Simulation summary

[r2SCAN] Sc5MgS6 [C2/m, No. 12]: Bader volume averaged over Mg sites = 5.4 Å3, Bader volume averaged over Sc sites = 10.8 Å3, Bader volume averaged over S sites = 25.4 Å3
[SG4] Pb5Ge2Si3 [Imm2]: D(E) averaged from about 0.2 eV below to about 0.2 eV above E_F = 0.387 states/eV per atom
[HSE06] Ag2TeSe2S [Cc, No. 9]: high-frequency dielectric constant = 10.9, refractive index n = 3.30, Δn = 0.207, normal-incidence reflectivity from ε_∞ = 0.286, high-frequency polarizability α_∞ = 26.0 Å³ per formula unit
[r2SCAN] VNpSr2O6 [P2_1/c, No. 14]: electron effective mass m_n* (density of states) = 4.4 mₑ, CB effective density of states at 300 K = 2.3e+20 cm⁻³, CB1–CB2 separation within the CBM spin channel = 0.00 eV, energy distance to the bottom of the conduction band of opposite spin = 0.69 eV, hole eff. mass = 1.4 mₑ, m_dh* = 1.7 mₑ
[r2SCAN+rVV10] Ag2CeTl2S4 [C2/m, No. 12]: energy above the ground-state hull = 0.0 meV atom⁻¹, E_coh = 3.98 eV atom⁻¹, crystallographic density D_x = 6.85 g/cm^3, DFT+SOC formation energy = -0.866 eV atom⁻¹
[r2SCAN] CuY8Se7 [Fm-3m, No. 225]: spectral reflectance R(λ) at 450 nm = 20 %, spectral reflectance R(λ) at 550 nm = 27 %, spectral reflectance R(λ) at 633 nm = 48 %, spectral reflectance R(λ) at 650 nm = 50 %
[HSE06] glassy InGaZnO4, point defect Y_In (remark: this method missed its lab check; a learned potential made the glass): standard deviation of the vertical +1 → 0 trap level above the valence band edge, taken over sites = 0.38 eV
[r2SCAN with HSE06 band edges] Lu2Mo3O12 [Pbcn], Zr on Lu's site (remark: further charges may be stable): no-phonon line energy for hole trapping by the defect in charge state 0 = 4.67 eV, Franck–Condon relaxation energy on hole trapping by the 0 charge state = 0.41 eV, average vibrational quantum for hole capture by a center of charge 0 = 92 meV, HR factor S, lower limit (h⁺ capture, charge state 0) = 4.4, classical hole capture barrier from the configuration coordinate diagram (initial charge 0) = 11.16 eV, luminescence peak if a centre of charge 0 captures a hole radiatively = 4.26 eV
[r2SCAN] La12RhIr6 [R-3]: calculated energy band gap = 0.00 eV
[HSE06+D3] alpha-BeCl2 [Ibam, No. 72]: net magnetic moment μ = 0.00 μB/atom
[r2SCAN+rVV10] zinc-blende InP [F-43m, No. 216], (331) facet (remark: may be polar): surface energy = 1.11 J/m²; vs measured: InP (F-43m): surface energy 0.86 J/m² ((110) face, fracture surface energy)
[PBEsol] PdNb3 [P4/mmm, No. 123] (remark: doubtful): D(E) averaged from about 0.2 eV below to about 0.2 eV above E_F = 1.036 states/eV per atom
[HSEsol] C10H8Cl2CuI2N2 [P-1, No. 2], +1% [100] uniaxial strain: hole conductivity effective mass (directional harmonic mean) = 1.538 mₑ, largest on-site spin moment = 0.659 Bohr magnetons
[r2SCAN] ZnCu2Pd [I-4m2, No. 119]: PDOS(E_F) of palladium 4d orbitals per eV per atom of Pd = 0.15, PDOS(E_F) of copper 3d orbitals per eV per atom of Cu = 0.079, PDOS(E_F) of zinc 3d orbitals per eV per atom of Zn = 0.007
[r2SCAN] Al12Ga3Zn [P4/mmm, No. 123]: Bader volume averaged over Zn sites = 17.3 Å3, Bader volume averaged over Ga sites = 20.0 Å3, Bader volume averaged over Al sites = 14.9 Å3
[SevenNet-l3i5 (machine-learned potential)] Ti2ScAsO6 [R3, No. 146]: elastic stiffness constant C44 = 35.03 GPa, ν (Hill average) = 0.327, longitudinal wave speed c_L in a polycrystal = 5.906 km s⁻¹, transverse elastic wave velocity in the polycrystal = 2.993 km s⁻¹, Debye temperature Θ_D from the average sound velocity = 432.9 K